Calculated properties

r²SCAN predicts that LaCoGe3 (space group I4mm) has a cell volume V (Z = 2) of 185.7 Å³.
r²SCAN predicts that KLaBi2O6 (space group R3, no. 146) has a cell volume V (hexagonal axes) of 482.4 Å³ and a number of atoms in the cell of 30.
r²SCAN gives ScB2C (space group Pmma, no. 51) a cell volume V (8 atoms) of 78.17 Å³.
r²SCAN gives Li2AuTaTe4 (space group P-42m, no. 111) a cell volume V (Z = 1) of 272.2 Å³ and a volume per atom of 34.03 Å³.
r²SCAN+rVV10 gives Ag2MgSiSe4 (space group I-4, no. 82) a cell volume V (16 atoms) of 396.0 Å³.
MACE-MPA-0 (machine-learned potential) gives Hg4P2BrCl (space group I-4) a cell volume V of 492.4 Å³ and a number of formula units Z of 2.
PBE gives LaYO3 (space group P-3m1) a cell volume V of 151.9 Å³, a number of formula units Z of 2 and a volume per atom of 15.19 Å³.
r²SCAN predicts that Ag3TaS3Se (space group R3m, no. 160) has a cell volume V (hexagonal axes, Z = 3) of 685.8 Å³.
PBEsol predicts that CaMgCu2 (space group P4/mmm, no. 123) has a cell volume V (4 atoms) of 72.38 Å³.
HSE06+D3 predicts that FeN3O3Br (space group P63mc, no. 186) has a cell volume V (16 atoms) of 294.3 Å³.
r²SCAN+rVV10 gives Sc5Sb3S (space group P63/mcm, no. 193) a cell volume V (18 atoms) of 378.9 Å³.
PBEsol gives ScAl2N3 (space group P3m1, no. 156) a cell volume V of 70.22 Å³ and a number of atoms in the cell of 6.
PBE gives Sc2Cr9IrPt2 (space group Cmcm) a cell volume V (56 atoms) of 806.4 Å³.
r²SCAN-L gives MgTaPt2 (space group Pmm2, no. 25) a cell volume V of 65.34 Å³, a number of atoms in the cell of 4 and a volume per atom of 16.33 Å³.
PET-OMat-S (machine-learned potential) gives Mg4SeTe3 (space group R3m, no. 160) a cell volume V (hexagonal axes) of 781.3 Å³, a number of formula units Z of 3 and a volume per atom of 32.55 Å³.
PBEsol predicts that CaAuBi (space group P63/mmc, no. 194) has a cell volume V of 158.3 Å³ and a number of formula units Z of 2.
PBE+U gives EuGaSn (space group Cmcm, no. 63) a cell volume V (Z = 8) of 673.9 Å³.
r²SCAN+rVV10 predicts that niobium (Nb) (space group P63/mmc, no. 194) has a cell volume V of 223.0 Å³ and a number of atoms in the cell of 12.
r²SCAN gives YInTiO5 (space group Pnma, no. 62) a cell volume V (32 atoms) of 410.9 Å³.
vdW-DF-cx gives TaNbS4 (space group P-6m2, no. 187) a cell volume V of 114.1 Å³, a number of formula units Z of 1 and a volume per atom of 19.01 Å³.
PBEsol predicts that Pb2ZrSnO6 (space group Pmm2) has a cell volume V of 140.8 Å³, a number of formula units Z of 1 and a volume per atom of 14.08 Å³.
MACE-MPA-0 (machine-learned potential) gives Zn2CdSnO4 (space group P4mm, no. 99) a cell volume V of 129.1 Å³ and a number of formula units Z of 1.
r²SCAN predicts that KTiON (space group I212121, no. 24) has a cell volume V of 266.2 Å³, a number of atoms in the cell of 16 and a volume per atom of 16.64 Å³.
HSE06 predicts that Mo6RhNi (space group Pm-3, no. 200) has a cell volume V (8 atoms) of 116.4 Å³.
PBEsol predicts that NaLiGe2 (space group Imm2, no. 44) has a cell volume V of 205.9 Å³, a number of atoms in the cell of 8 and a volume per atom of 25.73 Å³.
SevenNet-l3i5+D3(BJ) (machine-learned potential) predicts that Ga3AlN3P (space group R3m, no. 160) has a cell volume V (hexagonal axes) of 309.3 Å³ and a number of atoms in the cell of 24.
r²SCAN+rVV10 gives Na9CoGe6O18 (space group R3c, no. 161) a cell volume V (hexagonal axes, Z = 6) of 2442 Å³.
BLYP gives CsSbO3 (space group Pm-3m, no. 221) a cell volume V of 79.00 Å³ and a number of formula units Z of 1.
r²SCAN predicts that KSrHgAs (space group F-43m, no. 216) has a cell volume V (16 atoms) of 474.3 Å³.
r²SCAN+rVV10 gives NaLaYb2O4 (space group I4/mmm) a cell volume V of 228.6 Å³, a number of atoms in the cell of 16 and a volume per atom of 14.29 Å³.
rigid-ion Morse (force field) gives Zr2GeSiO8 (space group Pm, no. 6) a cell volume V (12 atoms) of 129.9 Å³.
rev-vdW-DF2 gives NaHTe (space group P4/nmm) a cell volume V of 156.3 Å³ and a number of formula units Z of 2.